HfCuCd (P-62m), on the lattice of HfCuZn / r2SCAN / mean density of states in a window of roughly ±0.2 eV centred on E_F 0.558 states/eV per atom
Cu₂CdSiSeS₃ (Cm), nitrogen atom occupying a selenium lattice site / r²SCAN with HSE06 band edges (remark: further charges may be stable) / unpaired electron number in the q = 0 state 1 / unpaired electron number in the q = -1 state 0.00
Pt₅Sn₂ (P4/mmm) / optB86b-vdW / volume 17.7 Å^3/atom
Ti₃RuSe₆ (R3̄) / r2SCAN / total magnetic moment per atom 0.08 Bohr magnetons per atom
LiH₂AsO₄ (Pna2₁) / r2SCAN / α_e 2.41 / polaron binding energy E_pol (electron) 200 meV / m*_pol (electron) 0.95 m₀ / average ħω_LO 80 meV
Hg₆As₂ICl₂ (P1̄) / r²SCAN+rVV10 / E_f -0.25 eV atom⁻¹
RbAlMo2O8 (P-3m1) / r2SCAN / m* of holes parallel to the (001) plane 2.1 m₀ / m_h* along c 40 m₀
Ca2IrSi2 (P4/mbm) / r2SCAN / zz component of the Ca electric-field-gradient tensor in its principal axis system -2.48 ×10²¹ V/m² / EFG asymmetry (Ca) 0.36 / magnitude of C_Q(Ca) 2.44 MHz / highest Ca NQR frequency 0.517 MHz
Ca3Lu4O9 (R3) / r2SCAN / average QTAIM charge of Ca 1.57 e / average QTAIM charge of Lu 2.14 e / average QTAIM charge of O -1.47 e
LiLa(CN₂)₂ (P2₁/m) / r2SCAN / K_0 82 GPa
chalcopyrite ZnSnSb₂(110)/cubic GaSb(110) junction / HSE06 (remark: not checked against measurements) / valence band offset E_v(ZnSnSb₂) − E_v(GaSb) 0.07 eV / conduction band offset E_c(ZnSnSb₂) − E_c(GaSb) -0.22 eV
ordered Mg₀.₅Zn₀.₅Se (Pna2₁), antisite zinc on the selenium sublattice, 4a (0.07, 0.62, 0.37) / r²SCAN+rVV10 with HSE06 band edges (remark: further charges may be stable) / unpaired electron number in the q = +2 state 0.00 / unpaired electron number in the q = +1 state 1 / unpaired electron number in the q = 0 state 0.00 / unpaired electron number in the q = -1 state 1
KTl2PuF6 (P-1) / r²SCAN+U / calculated VBM–CBM gap 0.97 eV
AcBiSnO₆ (P3̄1c) / r2SCAN / 2p-projected electron count per O site in the occupied bands 5.0 / normalized first moment of the occupied O 2p projected density of states about the VBM -1.57 eV
WMo₂CrN₄ (112̄0) (P6̄m2), t_film = 4.2 Å / r2SCAN / surface energy σ 2.57 J/m2
langasite-type Sr₃Ga₃NbSi₂O₁₄, T/K = 600 / r2SCAN / percentage ratio of third-order to harmonic forces under classical thermal sampling 21 / four-phonon scattering as a percentage of all scattering of heat-carrying phonons 25 / percent of lattice heat conduction due to interband phonon tunneling 55